crystal; symmetry; functional; spin contribution to the V magnetic moment [Bohr magnetons]
C15 HfV2; -; rev-vdW-DF2; 0.00
NaV2O4; C2/c; r2SCAN+rVV10; 1.15